## hexagonal CaIr3B2 (P6/mmm)
DFT (r2SCAN) results
volume: 13.3 Å³ per atom

## cubic Zr4Ni5Ag3Sn4 (P-43m)
DFT-PBEsol results
volume: 16.6 Å³ per atom

## hexagonal Zr3CoGa5 (P-62m)
DFT (r2SCAN) results
volume: 16.6 Å³ per atom

## rhombohedral W2S3Se (R3m), biaxial ε_∥ = -3.6%, (0001) plane
PET-MAD-S 1.6+D3(BJ) (machine-learned potential) results
volume: 17.5 Å³ per atom